compound, symmetry, method, cohesive energy with spin-orbit coupling [eV/atom]
CaIrO₄, P2₁, r²SCAN, 4.92